Computed values

crystal, symmetry, system, theory, remark, result, experiment
9R-NiCsF₃, -, -, DFT-HSE06, -, ε_∞ 2.41; n 1.55; double refraction 0.018; electronic zero-frequency reflectivity R(0) 0.047; high-frequency polarizability α_∞ 6.19 Å³ per formula unit, "NiCsF3 (P63/mmc): refractive index 1.4784 (at 589 nm, middle principal value)"
orthorhombic CaZrO₃(010) covered by monoclinic ZrSe₃(001), -, -, r2SCAN+rVV10, -, ideal work of separation 0.418 J/m²; shortest interatomic distance across the interface 3.10 Å; interface dipole -0.260 eV, -
AlCaNO, "Pca2₁, #29", -, DFT-r2SCAN, -, orientationally averaged effective hole mass (harmonic average) 1.632 m0, -
SnMgAg₂S₄, "I4̄, #82", -, DFT-r2SCAN, -, stiffness coefficient c11 68.6 GPa; stiffness coefficient c12 51.3 GPa; stiffness coefficient c13 50.7 GPa; stiffness coefficient c33 67.0 GPa; stiffness coefficient c44 20.1 GPa; stiffness coefficient c66 23.5 GPa, -
OsNbLiGe, "F4̄3m, #216", -, DFT-r2SCAN, -, calculated lowest direct band-gap energy E_dir 1.701 eV, -
Bi12ZrO20, I23, -, DFT-PBEsol, -, average electron effective mass 0.49 m0, -
Ga₃Co₈Mn₄Ge, "R3̄m, #166", -, DFT-r2SCAN, -, formation energy from the elements -0.24 eV per atom, -
Sr3V2O8, R-3m, gap: HSE06, the Bethe-Salpeter equation (on r2SCAN's bands), -, E_b^BSE (lowest singlet exciton) 2.161 eV; splitting between the lowest singlet and the first non-dark singlet 92 meV; energy of the lowest singlet exciton relative to the lowest triplet 340.5 meV, -
PbSnHf₂O₈, "C2, #5", -, MACE-MPA-0 (machine-learned potential), doubtful, mean atomic volume 12.0 Å³/atom, -
PtPdCo₂Ge₂, "P4mm, #99", -, DFT-r2SCAN, -, density of states at the Fermi level with spin-orbit coupling 0.28 per eV per atom, -
C₁₄H₂₂N₈O₁₂, "P1̄, #2", -, r2SCAN+rVV10, -, E_hull 452 meV atom⁻¹; cohesive energy per atom 4.40 eV per atom; crystallographic density D_x 1.73 g cm⁻³, -
Ba2ZnSb2, Ibam, -, HSE06 + spin-orbit coupling, -, undoped thermopower at room temperature with ∇T along a 593 μV K⁻¹; undoped thermopower at 600 K with ∇T along a 289 μV K⁻¹; undoped thermopower at 900 K with ∇T along a 169 μV K⁻¹; Seebeck coefficient along b at zero doping and T = 300 K 75 μV K⁻¹; Seebeck coefficient along b at zero doping and T = 600 K -63 μV K⁻¹; Seebeck coefficient along b at zero doping and T = 900 K -110 μV K⁻¹, -
Sr2ZnAl, P21/m, -, DFT-r2SCAN, -, μ_0M_s 0.037 T; electron spin polarisation at ε_F 22 %, -
Sc3SiS2, Immm, +1% biaxial strain in the (001) plane, r2SCAN+D3(BJ), -, density of states within about 0.2 eV of the Fermi energy 0.290 states/eV per atom; E(ε) − E(0) 2.338 meV atom⁻¹; ⟨σ_∥⟩ (tension positive) 1.997 GPa, -
CoFeLa₂, "R3m, #160", -, r2SCAN+rVV10, -, logarithmic derivative of the magnetic moment with respect to volume 0.96; bulk modulus (K) 32.3 GPa, -
Cs₃CmF₆, "P2₁/c, #14", -, DFT-r2SCAN, -, formation energy from the elements -3.44 eV per atom, -